Computed values

GGA-PBEsol predicts that orthorhombic InGa2P3 in C2221 has a volume of the conventional unit cell of 521.5 Å³ and a number of formula units Z of 4.
GGA-PBEsol predicts that monoclinic Ba3Al2TiO8 in Cm has a volume of the conventional unit cell of 404.1 Å³ and a number of atoms in the cell of 28.
PET-MAD-S 1.6 (machine-learned potential) predicts that hexagonal RaIrPdSe6 in P-6m2 (remark: doubtful: it relaxed to a cell whose proportions differ from the given one's by over 8%) has a volume of the conventional unit cell of 243.8 Å³ and a number of atoms in the cell of 9.
r2SCAN+rVV10 gives hexagonal MoKrI3 in P-6m2 a volume of the conventional unit cell of 379.2 Å³ and a number of formula units Z of 2.
DFT-LDA gives hexagonal ZrAuGa in P63mc a volume of the conventional unit cell of 106.5 Å³, a number of formula units Z of 2 and a volume per atom of 17.75 Å³.
MACE-MPA-0 (machine-learned potential) predicts that monoclinic ordered Sn0.25Ge0.25Si0.5O2 in Pm has a volume of the conventional unit cell (12 atoms) of 114.6 Å³.
HSE gives tetragonal CdMg2SeTe2 in I-4m2 a volume of the conventional unit cell of 379.4 Å³ and a number of formula units Z of 2.
DFT-LDA predicts that rhombohedral InBNSb in R3m has a volume of the conventional unit cell (hexagonal axes) of 198.1 Å³, a number of formula units Z of 3 and a volume per atom of 16.50 Å³.
PET-MAD-S 1.6 (machine-learned potential) gives Y3Pd3Zn2Cd in Amm2 a volume of the conventional unit cell (18 atoms) of 363.9 Å³ and a volume per atom of 20.21 Å³.
GFN1-xTB (tight binding) gives rhombohedral Sn3Si5 in R3m a volume of the conventional unit cell (hexagonal axes) of 618.5 Å³ and a number of formula units Z of 3.
r²SCAN gives monoclinic ThCN in C2/m a volume of the conventional unit cell of 203.5 Å³, a number of formula units Z of 4 and a volume per atom of 16.96 Å³.
GGA-PBEsol gives SrH2GeO2BrCl in Cm a volume of the conventional unit cell (16 atoms) of 261.5 Å³.
GGA-PBEsol predicts that Cd3SSe2 in P3m1 has a volume of the conventional unit cell of 162.4 Å³ and a number of formula units Z of 1.
GGA-PBEsol gives rhombohedral YAlO3 in R-3c a volume of the conventional unit cell (hexagonal axes, Z = 6) of 300.3 Å³ and a volume per atom of 10.01 Å³.
r²SCAN gives triclinic Li2SrHgF8 in P-1 a volume of the conventional unit cell of 165.0 Å³ and a number of atoms in the cell of 12.
r2SCAN+rVV10 gives trigonal Mg2WSe4 in P3m1 a volume of the conventional unit cell (21 atoms) of 440.6 Å³.
HSE gives tetragonal MgNb2Rh3 in P4/mmm a volume of the conventional unit cell (Z = 1) of 91.44 Å³.
MACE-MPA-0 (machine-learned potential) gives monoclinic YLaGe2O7 in C2 a volume of the conventional unit cell of 333.9 Å³ and a number of atoms in the cell of 22.
PET-MAD-S 1.6 (machine-learned potential) predicts that MoNb2Si2 in P4/mbm has a volume of the conventional unit cell (10 atoms) of 153.4 Å³ and a volume per atom of 15.34 Å³.
GGA-PBEsol predicts that Cu4SnSiTe6 in Cm has a volume of the conventional unit cell (24 atoms) of 645.3 Å³ and a volume per atom of 26.89 Å³.
r²SCAN gives orthorhombic PtAgCu2 in Pmm2 a volume of the conventional unit cell (Z = 1) of 56.06 Å³.
r²SCAN predicts that rhombohedral Mg3Zr12N16 in R-3m has a volume of the conventional unit cell (hexagonal axes, Z = 3) of 1114 Å³.
r2SCAN+rVV10 predicts that cubic Hg3Te2Br2 in I213 has a volume of the conventional unit cell of 877.5 Å³ and a number of formula units Z of 4.
GGA-PBEsol predicts that Mg2AlSi3 in P4/mmm has a volume of the conventional unit cell (6 atoms) of 98.28 Å³ and a volume per atom of 16.38 Å³.